First-principles data

intermetallic Y5Cu (No. 12) by r2SCAN → unit cell volume 351.4 Å³, number of atoms in the cell 12